First-principles data

formula & symmetry & system & functional & remark & result \\
\hline
potassium chromium rhodium selenide K$_3$CrRh$_2$Se$_6$ & C2/m, no. 12 & - & r²SCAN shifted to the HSE06 gap & - & refractive index at 589 nm normal to the ab plane 2.99; principal refractive index at 589 nm (31° from a) 3.91; refractive index n at 31° from [010] (λ = 589 nm) 3.92 \\
strontium silver lead sulfide SrAg$_2$PbS$_4$ & I222, no. 23 & in the SrAg$_2$GeS$_4$ lattice & r2SCAN & - & theoretical band gap 0.00 eV \\
Ba2SrF8 & C2/m & - & r2SCAN & - & mean Ba Bader volume 22.6 Å3; mean Sr Bader volume 16.1 Å3; mean F Bader volume 13.7 Å3 \\
magnesium tetraphosphide (MgP$_4$) & P2$_1$/c, no. 14 & hole transport & r²SCAN + SOC & The undoped crystal's own electrons and holes change the coefficient by 10 μV/K or more up to 10¹⁹ per cm³ at 900 K, and the second set's often at heavier doping and lower temperature too. Those values hang on the gap, and on giving electrons and holes the same relaxation time. r2SCAN usually makes a gap too narrow. HSE06 gives these bands a gap of 1.20 eV & Seebeck coefficient α for a doping density of 1e+18/cm³ at 300 K 438 uV/K; Seebeck coefficient α for a doping density of 1e+19/cm³ at 300 K 255 uV/K; Seebeck coefficient α for a doping density of 1e+20/cm³ at 300 K 152 uV/K; Seebeck coefficient α for a doping density of 1e+21/cm³ at 300 K 57 uV/K \\
TlAlI4 & P21/c & (001) surface, ending in I over I and TlAl & r²SCAN+rVV10 & - & direction-averaged surface stress (tensile positive) 0.0 N/m \\
Ti$_6$SnGePt & P-6, no. 174 & - & r2SCAN & - & density 7.191 g/cm3; nearest-neighbor distance averaged over all atoms 2.630 Å; unit-cell parameter a 7.377 Å; length of lattice vector c 3.301 Å; average distance between Ge and its 9 nearest neighbours 2.686 Å; average distance between Sn and its 9 nearest neighbours 2.873 Å \\
cesium sodium thorium selenide Cs$_2$Na$_2$ThSe$_4$ & C2/m, no. 12 & - & r²SCAN+rVV10 shifted to the HSE06 gap & - & direct absorption onset at α = 1 μm⁻¹ 3.24 eV; theoretical excess of the optical onset over the energy gap 0.34 eV; direct absorption onset at α = 10 μm⁻¹ 3.79 eV; absorption coefficient at 589 nm from direct transitions 0.00 per μm; theoretical maximum power conversion efficiency of a 0.5 μm thick solar cell from direct absorption 2.9 % \\
lead lanthanum titanium oxide Pb$_4$La$_4$Ti$_7$O$_{24}$ & P1, no. 1 & - & HSE06, on the structure from r²SCANh, of the electrons alone, at long wavelengths & - & HSE06 refractive index 2.376; birefringence Δn calculated with HSE06 0.098 \\
MgAgAs-type LuNiSb & - & - & r²SCAN + SOC & The undoped crystal's own electrons and holes change the coefficient by 10 μV/K or more up to 10¹⁸ per cm³ at 300 K, up to 10¹⁹ at 600 K and up to 10²⁰ at 900 K, and the second set's often at heavier doping and lower temperature too. Those values hang on the gap, and on giving electrons and holes the same relaxation time. HSE06 gives these bands a gap of 0.31 eV & thermoelectric power of the undoped crystal at 300 K 130 uV/K; thermoelectric power of the undoped crystal at 600 K 64 uV/K; thermoelectric power of the undoped crystal at 900 K 34 uV/K \\
ordered CdTe$_{0.75}$S$_{0.25}$ & P-43m, no. 215 & - & r2SCAN & - & maximum phonon frequency at Γ (simulation cell) 234.6 cm^-1; E$_{mix}$ (ref. CdTe and CdS, both F-43m) 27.40 meV atom⁻¹ \\
W2MoCo2Si4 & P3m1 & - & HSE03+SOC & - & volume per atom 14.6 Å3/atom \\
zinc tantalate (ZnTa$_2$O$_6$) & Imm2, no. 44 & temp. 300 K & r2SCAN & - & wavenumber below which modes carry 50% of the heat in a polycrystal with 100 nm grains 85 cm^-1; wavenumber below which modes carry 90% of the heat in a polycrystal with 100 nm grains 271 cm^-1 \\
Sr$_3$Sc(BO$_3$)$_3$ & R-3, no. 148 & (02-21)-oriented surface & r2SCAN & - & surface formation energy 1.08 J/m2 \\
LiSrCu & C2/m & (401) surface & r2SCAN & - & vacuum work function 2.66 eV \\
LaGaOS2 & Pbcm & Zr on La's site, in the growth that favours it most & r²SCAN with HSE06 band edges & - & defect formation energy E^f for a mid-gap Fermi level 3.15 eV \\
intermetallic MnCu$_3$Zn$_4$ & P4/mmm, no. 123 & ε$_{biax}$ = +1.5% in the (100) plane & PBEsol+DMFT & - & largest lasting magnetic moment of any d shell in the paramagnetic regime 2.711 μ_B; maximum equal-time d-shell moment 3.041 μ_B \\